Simulation summary

[r2SCAN with HSE06 band edges] ZnBe3Se4 [P-43m], beryllium vacancy: E(2-/-) - E_VBM = 1.24 eV, E_CBM - E(2-/-) = 2.32 eV
[r2SCAN] Sr6YAl(BO3)6 [R-3]: energy above the ground-state hull = 0.0 meV/atom, E_coh = 6.49 eV atom⁻¹, crystallographic density Dx = 4.25 g cm⁻³
[r2SCAN] TaNiP [P2_1/m]: formation energy = -0.75 eV atom⁻¹
[r2SCAN] Cd3BeS4 [I-42m], at 300 K: phonon frequency below which 50% of the heat is carried for a grain size of 100 nm = 48 cm-1, phonon frequency below which 90% of the heat is carried for a grain size of 100 nm = 95 cm-1
[r2SCAN] Zr4PN3 [P6_3/mmc]: first-neighbor distance r(Zr–N) = 2.27 Å, first-neighbor distance r(Zr–P) = 2.63 Å
[r2SCAN shifted to the HSE06 gap] LiBaMnS3 [P2_1/m]: refractive index for 589 nm light polarised parallel to the b-axis = 2.37, n(589 nm) at 47° from c = 2.40, index of refraction at 20° to the a-axis for a wavelength of 589 nm = 2.78
[r2SCAN] Ca3Pd6PtB2 [R-3m]: first-neighbor distance r(Pd–B) = 2.14 Å, first-neighbor distance r(Pd–Pt) = 2.81 Å, first-neighbor distance r(Ca–Pd) = 3.11 Å, first-neighbor distance r(Ca–Pt) = 3.21 Å
[r2SCAN+rVV10] CdAlSbPo [R3m]: first-neighbor distance r(Al–Sb) = 2.71 Å, first-neighbor distance r(Al–Po) = 2.74 Å, first-neighbor distance r(Cd–Sb) = 2.77 Å
[r2SCAN+U and HSE06] MgGaVO4 [P4_122] (remark: signs depend on the cell's orientation): piezoelectric modulus e14 = 0.01 C/m2
[r2SCAN+rVV10] Cs2SrMgI6 [Fm-3m]: first-neighbor distance r(Mg–I) = 2.89 Å, first-neighbor distance r(Sr–I) = 3.18 Å, first-neighbor distance r(Cs–I) = 4.29 Å
[r2SCAN+rVV10 with HSE06 band edges] Cd3ZnTe4 [P-43m], lithium dopant on a zinc site, defect formation energy minimized over growth conditions: E_form (EF at midgap) = 0.07 eV
[r2SCAN+U] MnTaO4(11-1) slab [P2/c], top layer O, then O, O and MnTa, from the bulk band edges: surface ionisation energy = 6.25 eV
[r2SCAN] Th2N2S [P-3m1], 600 K: lattice thermal conductivity along the a axis within a single 100 nm grain = 6.5 W/m-K, lattice contribution to the thermal conductivity along b within one grain of size 100 nm = 6.5 W/m-K, single-grain lattice thermal conductivity κl (c axis, 100 nm grain) = 2.4 W/m-K
[PBEsol] Y2ScInN4 [Pmmm], lattice parameters set to Y2ScGaN4 values: calculated lowest direct band-gap energy E_dir = 0.619 eV
[r2SCAN] NbAlB4 [P6/mmm]: modulus of rigidity = 186 GPa, modulus of elasticity = 441 GPa, Poisson's ratio = 0.19, crystallographic density Dx = 5.10 g cm⁻³, hydrostatic bulk modulus = 230 GPa, universal anisotropy index A^U = 1.2
[r2SCAN] Sr2Pd3ZnSb4 [P-4m2]: CIE L* = 65, redness (a*) = 5, yellowness (b*) = -7, chroma C* = 9
[r2SCAN] Sc3Au5 [P-62m]: volume-normalized absorption cross section of a small nanosphere in water (400–700 nm) = 21 μm²/μm³, volume-normalized absorption cross section of a small nanosphere in water (700–1350 nm) = 6.9 μm²/μm³
[EAM (force field)] FeCo2Pd [P3m1]: lowest zone-center optical phonon frequency (negative if imaginary) = 73.14 cm-1
[r2SCAN] alpha-yttrium disilicate: crystallographic density Dx = 4.38 g cm⁻³, energy relative to competing phases = 29 meV/atom, E_coh = 6.88 eV atom⁻¹; vs measured: density = 4.18 g/cm³ (α, theoretical (X-ray) density)
[r2SCAN+SOC] thorium nitride fluoride (ThNF) [R-3m], hole carriers: Seebeck coefficient α for a doping density of 1e+18/cm³ at 300 K = 644 uV/K, Seebeck coefficient α for a doping density of 1e+19/cm³ at 300 K = 446 uV/K, Seebeck coefficient α for a doping density of 1e+20/cm³ at 300 K = 248 uV/K, Seebeck coefficient α for a doping density of 1e+21/cm³ at 300 K = 65 uV/K
[r2SCAN] SrMgZn2O4 [Cm]: formation energy = -2.19 eV atom⁻¹
[r2SCAN] LuBiO3 [Pnma], 600 K: 50% quantile of the κL-weighted phonon frequency distribution = 47 cm-1, 90% quantile of the κL-weighted phonon frequency distribution = 151 cm-1
[r2SCAN] MgAs2 [I4_122], 300 K: κ_lat (a axis) = 6.3 W/m-K, lattice thermal conductivity κl in the b direction = 6.3 W/m-K, lattice thermal conductivity along the c axis = 9.2 W/m-K
[r2SCAN+rVV10] FrAmSe4 [P4/nbm]: transport spin polarization = 18 %